Simulation summary

[hybrid DFT (HSE06)] YSc3(BO3)4 in P-1, triclinic: calculated band gap including spin-orbit coupling = 6.26 eV
[HISS] Nb2CoAl3, (10-10) film, about 13 Å thick (on the ordered crystal's own axes): density of states N(E) averaged over approximately E_F ± 0.2 eV = 0.361 states/eV per atom
[r2SCAN+rVV10 with HSE06 band edges] In2AsP in I-42d, P vacancy (remark: further charges may be stable): 300 K emission peak width (FWHM) for capture of a VBM hole by the -1 charge state = 0.24 eV
[r2SCAN shifted to the HSE06 gap] half-Heusler TmNiBi (remark: 4f levels left out): n_∞ = 4.26, optical permittivity ε_opt = 18.2, real refractive index (589 nm) = 4.93, direct absorption onset at α = 1 μm⁻¹ = 0.98 eV, calculated absorption threshold measured from the band-gap energy = 0.72 eV, direct absorption onset at α = 10 μm⁻¹ = 1.35 eV
[r2SCAN with HSE06 band edges] NH4CsF2 in Pnma, orthorhombic, Cs_i: transition level ε(+/0) measured from the VBM = 7.60 eV, transition level ε(+/0) measured down from the CBM = 0.12 eV
[hybrid DFT (HSE06)] zinc oxide, (Va_Zn + S_O) complex (remark: S_O–v_Zn can rearrange into a lower defect): transition level ε(+/0) measured from the VBM = 1.06 eV, transition level ε(+/0) measured down from the CBM = 1.47 eV, transition level ε(0/2−) measured from the VBM = 1.68 eV, transition level ε(0/2−) measured down from the CBM = 0.85 eV
[DFT (r2SCAN)] SrTiGeO5 in C2/c, monoclinic: 44 component of the elastic stiffness tensor in Voigt notation = 24.3 GPa, 55 component of the elastic stiffness tensor in Voigt notation = 88.7 GPa, 66 component of the elastic stiffness tensor in Voigt notation = 57.3 GPa, 15 component of the elastic stiffness tensor in Voigt notation = 51.3 GPa, 25 component of the elastic stiffness tensor in Voigt notation = 7.5 GPa, 35 component of the elastic stiffness tensor in Voigt notation = -19.0 GPa
[r2SCAN+rVV10 shifted to the HSE06 gap] K2LaNpTe4 in P2/m, monoclinic: index of refraction at 589 nm almost perpendicular to the ab-plane = 2.49, RI at 589 nm (along b) = 3.02, refractive index at 589 nm in a direction 7° from the a axis = 3.16
[DFT (r2SCAN)] Tm3PbB in Pm-3m: volume per atom = 25 Å³ per atom
[DFT (PBEsol)] Pd5Cd2In in I4/mmm, tetragonal: resistivity of a square wire of width 8 nm at 300 K = 19.2 μΩ·cm
[r2SCAN+SOC] NbW5Mo2 in I4/mmm, tetragonal, Va_W⁰ (next to 8 W), 32-atom simulation cell: density of states N(E) averaged over approximately E_F ± 0.4 eV = 0.477 states/eV per atom
[hybrid DFT (HSE06)] melt-quenched amorphous Al25Si12.5O62.5, N_i, mean value for the sites sampled (remark: this method missed its lab check; a learned potential made the glass; HSE06 spreads holes too much in silica): vertical trap level above the valence band edge for q = +1 → 0 = 4.13 eV, energy separation from the vertical +1 → 0 level up to the conduction band edge = 1.61 eV, vertical trap level above the valence band edge for q = 0 → -1 = 5.45 eV, energy separation from the vertical 0 → -1 level up to the conduction band edge = 0.29 eV, vertical trap level above the valence band edge for q = -1 → 0 = 0.90 eV, energy separation from the vertical -1 → 0 level up to the conduction band edge = 4.81 eV
[DFT (r2SCAN)] Er3Fe4Ge4 in Immm, orthorhombic: volume per atom = 17 Å³ per atom
[r2SCAN+U] NiFeGeO4 in Fd-3m, cubic, random solid solution: mean magnitude of m_s(Fe) inside atomic spheres = 3.47 μB, mean magnitude of m_s(Ni) inside atomic spheres = 1.70 μB, mean magnitude of m_s(O) inside atomic spheres = 0.06 μB
[DFT (r2SCAN)] SrTl2P2 in C2/m, monoclinic: density of states N(E) averaged over approximately E_F ± 0.4 eV = 0.056 states/eV per atom
[PET-OMAD-S (machine-learned potential)] TiCuPt in P63/mmc (remark: without LO-TO splitting): highest Γ-point phonon frequency = 262 cm-1
[r2SCAN with HSE06 band edges] β-potassium borohydride, Sr_K: unpaired electron count at charge +1 = 0.00, unpaired electron count at charge 0 = 1
[r2SCAN with HSE06 band edges] indium antimonate in P21/c, monoclinic, Va_O, Wyckoff position 4e at (0.17, 0.17, 0.37) (remark: further charges may be stable): transition level ε(2+/+) measured from the VBM = 1.97 eV, transition level ε(2+/+) measured down from the CBM = 0.77 eV, transition level ε(+/0) measured from the VBM = 2.00 eV, transition level ε(+/0) measured down from the CBM = 0.74 eV
[hybrid DFT (HSE06)] RuCo2Ni2Al5 in Amm2: density of states N(E) averaged over approximately E_F ± 0.2 eV = 0.214 states/eV per atom, spin polarization near E_F = 10.95 %, max. atomic spin moment m_s = 1.193 μB
[r2SCAN + SOC] KTbS2 in R-3m, rhombohedral, hole transport: (S²σ/τ)_max at T = 300 K = 7.9 ×10¹⁰ W/(m K² s), (S²σ/τ)_max at T = 600 K = 20 ×10¹⁰ W/(m K² s), (S²σ/τ)_max at T = 900 K = 39 ×10¹⁰ W/(m K² s)
[DFT (r2SCAN)] MgPd2Cu in P4/mmm, tetragonal: ΔH_f = -0.5 eV per atom
[r2SCAN with HSE06 band edges] NaTa3O8 in Ibam, orthorhombic, Na_Ta, crystallographic position 8j, x/a = 0.24, y/b = 0.26, z/c = 0: transition level ε(+/0) measured from the VBM = 1.36 eV, transition level ε(+/0) measured down from the CBM = 2.88 eV, transition level ε(0/−) measured from the VBM = 1.77 eV, transition level ε(0/−) measured down from the CBM = 2.47 eV
[DFT (r2SCAN)] rutile ZnF2 in P42/mnm, (110) surface, ending in F over Zn2F2: calculated E_gap at the surface = 3.69 eV
[DFT (r2SCAN)] Y3Ir2Sn3 in Cmcm, orthorhombic: interband ε_2 at 3 eV = 12, interband ε_2 at 5 eV = 9.0
[DFT (r2SCAN)] La8Zn2Si in C2/m, monoclinic: La 5d electron count per atom (filled states) = 2.4, La 5d-band center vs. E_F (occupied states) = -1.23 eV, La 4f electron count per atom (filled states) = 0.1, La 4f-band center vs. E_F (occupied states) = -0.83 eV, Zn 3d electron count per atom (filled states) = 9.9, Zn 3d-band center vs. E_F (occupied states) = -7.08 eV
[r2SCAN+rVV10] CuCd2GaTe4 in I-42m, tetragonal: gravimetric heat capacity at constant volume (298 K) = 0.223 J g⁻¹ K⁻¹
[DFT (r2SCAN)] Ca5YMg6 in Immm, orthorhombic: electric field gradient (EFG) V_zz at yttrium nuclei = -1.00 ×10²¹ V/m², asymmetry parameter of the electric field gradient at Y = 0.04
[r2SCAN+U] potassium tetrafluoromanganate(III) in P21/c, monoclinic, 300 K: lattice thermal conductivity κ_L = 1.2 W/m·K, lattice thermal conductivity κ_pure of isotopically pure material = 1.2 W/m·K, κ_L at 100 nm grain size = 1.2 W/m·K, thermal diffusivity due to phonons = 0.49 mm²/s, constant-volume heat capacity = 2.50 MJ/(m³ K), heat-capacity-weighted anharmonic phonon linewidth as a percentage of frequency = 6.2
[DFT (r2SCAN)] HfZr3O8 in I-42m, (112) surface, ending in 2 O over 2 O and HfZr3, from the bulk band edges: surface electron affinity = 2.8 eV
[MS-B86bl] CoCu4, (0001) film, about 10 Å thick ({111} on the underlying cubic axes), with Fe for the outermost Cu: WF = 4.6 eV
[r2SCAN+rVV10] BaSb2S4 in Cmcm, orthorhombic: effective mass of holes in the a direction = 0.47 mₑ, effective hole mass along the crystallographic c axis = 0.58 mₑ, b-axis hole mass m_h,b = 0.73 mₑ
[HISS] K2NiCl5 in I4mm, tetragonal, keeping the Rb2NiCl5 lattice: net magnetic moment μ = 0.1 μ_B/atom